Calculated properties

Na3Tl3IrO8 (R-3m) was studied in r²SCAN, where its theoretical band gap with spin-orbit coupling equals 0.00 eV.
YCoGa3 (Pnma) was studied in r²SCAN, where its net moment equals 0.00 μB/atom.
Na2Ag2CaBr6 (C2/m) was studied in r²SCAN+rVV10, where its mean Bader basin volume (Na) equals 9.3 Å³, its mean Bader basin volume (Ag) equals 20.2 Å³, its mean Bader basin volume (Ca) equals 13.6 Å³ and its mean Bader basin volume (Br) equals 36.8 Å³.
CeYO2Te (I4mm) was studied in r²SCAN, where its theoretical band gap equals 0.55 eV.
Within GGA-PBEsol, Mg2Pb2S3Se (R3m) is found to have a lowest optical phonon at the zone centre (negative if imaginary) of -30.58 cm⁻¹.
Within r²SCAN+rVV10, Ba4PdBi2Sb2 (C2/m) is found to have an energy of formation of -1.01 eV/atom.
Within r²SCAN, TiCrSi4 (P2) is found to have a shear modulus of 143 GPa, a Young's modulus of 331 GPa, a Poisson ratio of 0.15, a density of 4.58 g/cm³, a hydrostatic bulk modulus of 159 GPa and a universal anisotropy index of 0.08.
Within HSE06 + SOC, holes in titanium trisulfide (P2_1/m) is found to have a highest power factor over relaxation time (300 K) of 7.7 ×10¹⁰ W/(m K² s), a highest power factor over relaxation time (600 K) of 22 ×10¹⁰ W/(m K² s) and a highest power factor over relaxation time (900 K) of 39 ×10¹⁰ W/(m K² s).
Within HSE, LaNi2Si (R-3m) (remark: without LO-TO splitting) is found to have a top optical phonon of 355 cm-1.
Within HSE06 + SOC, the In0.1875Al0.5625Ga0.25As–In0.0625Ga0.9375P0.625Sb0.375 heterointerface (substrate: GaAs(001)) is found to have an electron barrier from the first layer into the second of 0.080 eV, a hole barrier from the first layer into the second of -0.557 eV, a theoretical first layer's gap of 1.842 eV and a theoretical second layer's gap of 1.366 eV.
BaAg4Al (P-6m2) was studied in r²SCAN, where its interband ε2 (3 eV) equals 6.5 and its interband ε2 (5 eV) equals 4.3.
Li5SiP3 (Cc) was studied in r²SCAN, where its field gradient Vzz (Si) equals 8.04 ×10²¹ V/m² and its field gradient's asymmetry (Si) equals 0.07.
Within r²SCAN, Ta12V (R-3m) is found to have a mean Bader charge (Ta) of -0.02 e and a mean Bader charge (V) of 0.20 e.
FeNiGaAl (Pmmm) was studied in r²SCAN, where its unscreened plasma energy of free electrons equals 2.28 eV, its least unscreened plasma energy over polarisations equals 1.88 eV, its lowest plasmon equals 18.62 eV, its plasmonic quality −ε1/ε2 at 633 nm equals 0.26, its sunlight absorbed by an opaque piece equals 42 % and its daylight through a 10 nm film equals 29 %.
Within r²SCAN, CaRhZn4 (Pmma) is found to have a permittivity at 633 nm (ε1) of -13 and a permittivity at 633 nm (ε2) of 15.
K4MnF6 (R-3c) was studied in r²SCAN+U, where its theoretical band gap equals 3.87 eV.